tetragonal Sn(101) on a monoclinic Y2SiO5(20-1) substrate; r2SCAN+rVV10 with HSE06 band edges (remark: this method failed a lab check: a barrier's change between two metals on one substrate); electron barrier height: 2.17 eV; hole barrier height: 4.39 eV
a-Mg0.8Nb0.2O1.11N0.12 in contact with monolayer MoTe2; r2SCAN with hybrid band edges (remark: a learned potential made the glass; this method failed its lab check); ΔE_c (Mg0.8Nb0.2O1.11N0.12 relative to MoTe2): 2.104 eV; ΔE_v (barrier for holes): 1.933 eV
tetragonal TaRu(110) on a SiO2(101) (I-42d) substrate; r2SCAN+rVV10 with HSE06 band edges (remark: this method failed a lab check: a barrier's change between two metals on one substrate); electron barrier height: 2.12 eV; hole barrier height: 5.71 eV
cubic Pt(110) on a cubic TlCl(110) substrate, coincidence cell 2; r2SCAN+rVV10 with HSE06 band edges (remark: this method failed a lab check: a barrier's change between two metals on one substrate); electron barrier height: 0.824 eV; hole barrier height: 1.44 eV
cubic Au(111) on a cubic BeS(100) substrate, coincidence cell 2; r2SCAN+rVV10 with HSE06 band edges (remark: this method failed a lab check: a barrier's change between two metals on one substrate); electron barrier height: 2.67 eV; hole barrier height: 1.40 eV
Fm-3m Al(100) on Cmcm NaAlF4(010); r2SCAN+rVV10 with HSE06 band edges (remark: this method failed a lab check: a barrier's change between two metals on one substrate); electron barrier height: 3.73 eV; hole barrier height: 5.56 eV
cubic YNi2(111) on a trigonal SrGeTeO6(0001) substrate; r2SCAN+rVV10 with HSE06 band edges (remark: this method failed a lab check: a barrier's change between two metals on one substrate); electron barrier height: -0.02 eV; hole barrier height: 5.27 eV
Mo(110) on CaWO4(112) (scheelite structure); r2SCAN+rVV10 with HSE06 band edges; electron barrier height: 1.29 eV
interface between CuAu(101) and TeO2(101); r2SCAN+rVV10 with HSE06 band edges; electron barrier height: 1.45 eV
ZrNi3 on top of ZnO(0001); r2SCAN with HSE06 band edges (remark: this method failed its lab check); electron barrier height: -0.02 eV; hole barrier height: 2.52 eV
cubic HfW2(100) on a tetragonal WO3(001) substrate; r2SCAN+rVV10 with HSE06 band edges (remark: this method failed a lab check: a barrier's change between two metals on one substrate); electron barrier height: -0.95 eV; hole barrier height: 2.61 eV
interface between Ni(001) and baddeleyite-type HfO2(−111); r2SCAN+rVV10 with HSE06 band edges; electron barrier height: 2.06 eV; vs expt.: Ni on HfO2: Schottky barrier for electrons = 3.4 eV (ALD film on (100) Si, internal photoemission)